crystal	symmetry	functional	result
K1 P2 Ru2	I4/mmm, No. 139	r2SCAN meta-GGA	unit-cell volume 202.2 Å³; number of atoms in the cell 10
Se1 Ta2	P4/nmm, No. 129	HSE06+D3(BJ)	unit-cell volume 103.4 Å³; number of formula units Z 2
Cu1 O3 Sn2	P4/nmm, No. 129	DFT-LDA	unit-cell volume (Z = 2) 189.1 Å³
As2 Ga5 N1 P2	R3m, No. 160	GFN1-xTB (tight binding)	unit-cell volume (hexagonal axes) 635.5 Å³; number of atoms in the cell 30
Nb3 Ru1	P4/mmm, No. 123	OFR2	unit-cell volume (4 atoms) 66.28 Å³
Ga1 Ir2 Ni5 Si2	P4/mbm, No. 127	r2SCAN meta-GGA	unit-cell volume 237.4 Å³; number of formula units Z 2
Cr1 Mo1 N2	P3̄m1, No. 164	MACE-MPA-0 (machine-learned potential)	unit-cell volume 37.04 Å³; number of formula units Z 1
In1 N1	-	PET-OMAD-S (machine-learned potential)	unit-cell volume 62.12 Å³; number of atoms in the cell 4
Cl6 Na1 Rb2 Rh1	P3̄m1, No. 164	r2SCAN meta-GGA	unit-cell volume (10 atoms) 279.8 Å³; volume per atom 27.98 Å³
Li1 Mg1 Sb2 Y1	P3m1, No. 156	r2SCAN meta-GGA	unit-cell volume 132.5 Å³; number of atoms in the cell 5; volume per atom 26.50 Å³
Mo1 Pd1 S4	P2₁/c, No. 14	mBEEF	unit-cell volume 200.0 Å³; number of atoms in the cell 12
N5 Ta4 W1	P6̄m2, No. 187	PET-OMat-S (machine-learned potential)	unit-cell volume (Z = 1) 108.6 Å³; volume per atom 10.86 Å³